Calculated properties

## Li2LaAs2 (P-3m1)
PBE results
unit cell volume (5 atoms): 116.3 Å³

## hexagonal WC (P-6m2)
HSE12s results
unit cell volume: 20.44 Å³
number of atoms in the cell: 2

## Ge<sub>2</sub>SiC (R3m)
rev-vdW-DF2 results
unit cell volume (hexagonal axes, 12 atoms): 235.4 Å³

## La<sub>3</sub>Ni<sub>2</sub>Si<sub>3</sub> (lanthanum nickel silicide) (Cmcm)
r2SCAN results
unit cell volume (32 atoms): 701.1 Å³

## lithium niobate-type ZnGeO<sub>3</sub>
PBE results
unit cell volume (hexagonal axes): 302.3 Å³
number of atoms in the cell: 30

## AlAs (aluminum arsenide)
PET-OMat-S (machine-learned potential) results
unit cell volume (Z = 4): 188.4 Å³

## Ag5Cu3 (P2/m)
r2SCAN results
unit cell volume: 121.1 Å³
number of formula units Z: 1

## K2BaO2 (R-3m)
r2SCAN+rVV10 results
unit cell volume (hexagonal axes): 333.6 Å³
number of formula units Z: 3

## Mg<sub>3</sub>TiCo<sub>4</sub>Ge<sub>4</sub> (magnesium titanium cobalt germanide) (Pm)
r2SCAN results
unit cell volume (Z = 1): 173.6 Å³

## SnHfSiGeO<sub>8</sub> (Cm)
MACE-MPA-0 (machine-learned potential) results
unit cell volume: 286.9 Å³
number of formula units Z: 2
volume per atom: 11.95 Å³

## ScOF (R-3m)
r2SCAN results
unit cell volume (hexagonal axes, 18 atoms): 194.6 Å³
volume per atom: 10.81 Å³

## Sr<sub>2</sub>LaNbO<sub>6</sub> (strontium lanthanum niobium oxide) (I4/m)
PBEsol results
unit cell volume: 298.6 Å³
number of atoms in the cell: 20